{"formula": "tetragonal MgAg₅Ga", "sg": "P4/mmm, tetragonal", "xc": "DFT-r2SCAN", "interband imaginary permittivity ε″ at 3 eV": 3.9, "interband imaginary permittivity ε″ at 5 eV": 3.4}
{"formula": "ScCr2B2", "sg": "I4/mmm", "xc": "DFT-r2SCAN", "interband imaginary permittivity ε″ at 0.5 eV": 19, "interband imaginary permittivity ε″ at 0.75 eV": 30, "interband imaginary permittivity ε″ at 1 eV": 34, "interband imaginary permittivity ε″ at 1.25 eV": 30, "interband imaginary permittivity ε″ at 1.5 eV": 27, "interband imaginary permittivity ε″ at 2 eV": 29}
{"formula": "beta1-NdMg₃", "xc": "DFT-r2SCAN", "interband imaginary permittivity ε″ at 0.5 eV": 1.6, "interband imaginary permittivity ε″ at 0.75 eV": 12, "interband imaginary permittivity ε″ at 1 eV": 25, "interband imaginary permittivity ε″ at 1.25 eV": 33, "interband imaginary permittivity ε″ at 1.5 eV": 25, "interband imaginary permittivity ε″ at 2 eV": 17}
{"formula": "orthorhombic MgPt₂In₂", "sg": "Pmmn, orthorhombic", "xc": "DFT-r2SCAN", "interband imaginary permittivity ε″ at 3 eV": 7.6, "interband imaginary permittivity ε″ at 5 eV": 5.1}
{"formula": "cubic Co₄AlS₈", "sg": "F-43m, cubic", "xc": "DFT-r2SCAN", "interband imaginary permittivity ε″ at 0.5 eV": 11, "interband imaginary permittivity ε″ at 0.75 eV": 4.0, "interband imaginary permittivity ε″ at 1 eV": 2.8, "interband imaginary permittivity ε″ at 1.25 eV": 3.1, "interband imaginary permittivity ε″ at 1.5 eV": 9.1, "interband imaginary permittivity ε″ at 2 eV": 15}
{"formula": "Mg4PdCu", "sg": "I422", "xc": "DFT-r2SCAN", "interband imaginary permittivity ε″ at 0.5 eV": 132, "interband imaginary permittivity ε″ at 0.75 eV": 38, "interband imaginary permittivity ε″ at 1 eV": 24, "interband imaginary permittivity ε″ at 1.25 eV": 19, "interband imaginary permittivity ε″ at 1.5 eV": 19, "interband imaginary permittivity ε″ at 2 eV": 11}
{"formula": "tetragonal BaIrZnGa₂", "sg": "P4/mmm, tetragonal", "xc": "DFT-r2SCAN", "interband imaginary permittivity ε″ at 3 eV": 18, "interband imaginary permittivity ε″ at 5 eV": 8.4}
{"formula": "monoclinic Ti₆NSe₂", "sg": "C2/m, monoclinic", "xc": "DFT-r2SCAN", "interband imaginary permittivity ε″ at 3 eV": 14, "interband imaginary permittivity ε″ at 5 eV": 7.7}
{"formula": "monoclinic Ta₂Nb₂C₃", "sg": "C2/m, monoclinic", "xc": "DFT-r2SCAN", "interband imaginary permittivity ε″ at 0.5 eV": 28, "interband imaginary permittivity ε″ at 0.75 eV": 31, "interband imaginary permittivity ε″ at 1 eV": 32, "interband imaginary permittivity ε″ at 1.25 eV": 31, "interband imaginary permittivity ε″ at 1.5 eV": 25, "interband imaginary permittivity ε″ at 2 eV": 21}
{"formula": "monoclinic Y₃Pd₄Sn", "sg": "Pm, monoclinic", "xc": "DFT-r2SCAN", "interband imaginary permittivity ε″ at 0.5 eV": 74, "interband imaginary permittivity ε″ at 0.75 eV": 47, "interband imaginary permittivity ε″ at 1 eV": 35, "interband imaginary permittivity ε″ at 1.25 eV": 26, "interband imaginary permittivity ε″ at 1.5 eV": 21, "interband imaginary permittivity ε″ at 2 eV": 15}
{"formula": "rhombohedral YSc₂Cu₉", "sg": "R-3m, rhombohedral", "xc": "DFT-r2SCAN", "interband imaginary permittivity ε″ at 3 eV": 9.0, "interband imaginary permittivity ε″ at 5 eV": 6.2}
{"formula": "Mg2Au8Sb", "sg": "C2/m", "xc": "DFT-r2SCAN", "interband imaginary permittivity ε″ at 3 eV": 8.1, "interband imaginary permittivity ε″ at 5 eV": 4.8}
{"formula": "orthorhombic MoRh₂", "sg": "Pnma, orthorhombic", "xc": "DFT-r2SCAN", "interband imaginary permittivity ε″ at 3 eV": 33, "interband imaginary permittivity ε″ at 5 eV": 9.5}
{"formula": "hexagonal La₅RuPb₃", "sg": "P6₃/mcm, hexagonal", "xc": "DFT-r2SCAN", "interband imaginary permittivity ε″ at 3 eV": 13, "interband imaginary permittivity ε″ at 5 eV": 8.8}
{"formula": "tetragonal Zr₄RhCd", "sg": "P4/mmm, tetragonal", "xc": "DFT-r2SCAN", "interband imaginary permittivity ε″ at 0.5 eV": 53, "interband imaginary permittivity ε″ at 0.75 eV": 38, "interband imaginary permittivity ε″ at 1 eV": 40, "interband imaginary permittivity ε″ at 1.25 eV": 34, "interband imaginary permittivity ε″ at 1.5 eV": 26, "interband imaginary permittivity ε″ at 2 eV": 27}
{"formula": "tetragonal Nb₅Ge₂As", "sg": "I4/mcm, tetragonal", "xc": "DFT-r2SCAN", "interband imaginary permittivity ε″ at 3 eV": 16, "interband imaginary permittivity ε″ at 5 eV": 12}